* IrCu2Ag (space group P-3): DFT-r2SCAN enthalpy of formation 0.08 eV per atom
* ScV3O9 (space group C2/c): DFT-r2SCAN enthalpy of formation -2.79 eV per atom